First-principles data

AgIrO₃ (Cmcm, No. 63); DFT (r2SCAN) (remark: the magnetic order is undecided); magnetic moment 0.00 μB/formula unit